First-principles data

Formula  Space group  System  Theory  Remark  Result
AlBN2  No. 115  +2% biaxial strain in (001), no Poisson relaxation  r²SCAN  -  strain energy Es 11.75 meV atom⁻¹; mean biaxial stress (tension positive) 11.84 GPa
O6RhSr3Y  No. 167  -  r²SCAN  -  percent a-axis strain at 1% volumetric strain 0.38; percent c-axis strain at 1% volumetric strain 0.24
Na2PmBiS4  P2/m  -  r²SCAN  -  cell volume per atom 24.0 Å³/atom
O4SrY2  No. 63  zirconium replacing yttrium (ZrY)  r2SCAN with HSE06 band edges  further charges may be stable  300 K emission peak width (FWHM) for capture of a VBM hole by the 0 charge state 0.61 eV
Ra2LuRuO6  Fm-3m  -  r²SCAN  -  convex hull distance ΔE_hull 0.0 meV atom⁻¹; cohesive energy per atom 5.74 eV/atom; ρ 9.33 g/cm3; formation energy with SOC -2.677 eV/atom
C16H24AgKN4O12  No. 87  -  r2SCAN+rVV10  -  electron effective mass for density of states calculations 23 m_0; Nc at 300 K 2.7e+21 cm⁻³; energy distance from the lowest conduction band to the next 2.24 eV; hole effective mass 10 m_0; mdh* 7.0 m_0; 300 K effective density of valence-band states NV 4.6e+20 cm⁻³
ZrPt3 on c-BN(001)  -  -  r2SCAN with HSE06 band edges  this method failed its lab check  n-type Schottky barrier 3.76 eV; p-type Schottky barrier 2.02 eV
InTe2Se  P21/m  -  r2SCAN+rVV10  -  formation energy from the elements -0.29 eV/atom